DFT results

According to r2SCAN+rVV10, CuAu(101) on ZrSi2(111) (C49 structure) (remark: this method failed its lab check) has a work of separation of 2.50 J/m², a work of adhesion (at most twice the metal's surface energy) of 2.50 J/m² and a contact angle of 39 degrees.
According to hybrid DFT (HSE06), CuAlF6 (space group R-3) has a calculated least direct gap of 3.85 eV.
At the DD-RSH-CAM level, a native Br interstitial in tetragonal CuAlBr4 (space group P-42c) shows a transition level above valence band (0/-1) of 3.51 eV and a transition level below conduction band (0/-1) of 2.60 eV.
According to DFT (r2SCAN), orthorhombic BaPrSn2S6 (space group Pmc21) (remark: 4f levels left out) has an energy above hull of 0.0 meV/atom, a density of 4.78 g/cm³ and a formation energy with spin-orbit coupling of -1.392 eV/atom. As measured, BaPrSn2S6 (Pmc21) has a density of 4.896 g/cm³ (orthorhombic, single crystal, calculated from X-ray cell).
At the r2SCAN+rVV10 level, BaMg2Sb2 (space group I4/mmm) (at 600 K) shows a lattice thermal conductivity (a) of 1.3 W/(m K), a lattice thermal conductivity (b) of 1.3 W/(m K) and a lattice thermal conductivity (c) of 0.64 W/(m K).
At the DFT (r2SCAN) level, GdBi2AuO6 (space group P2/m) (at 600 K) shows a lattice thermal conductivity of 2.8 W/(m K), an isotopically pure lattice thermal conductivity of 2.8 W/(m K), a lattice thermal conductivity in 100 nm grains of 2.2 W/(m K), a lattice thermal diffusivity of 1.1 mm²/s, an isochoric heat capacity of 2.61 MJ/(m³ K) and a heat capacity weighted anharmonic linewidth percent of frequency of 7.2.
According to DFT (r2SCAN), orthorhombic Sc6CoIr5 (space group Cmmm) has a mean Bader charge (Sc) of 1.60 e, a mean Bader charge (Co) of -0.80 e and a mean Bader charge (Ir) of -1.76 e.
According to DFT (r2SCAN), TiCrAs2 (space group Pmma) has a density of 5.97 g/cm³, an energy above competing phases of 25 meV/atom, a cohesive energy of 4.19 eV/atom and a states at Fermi level of 0.43 per eV per atom.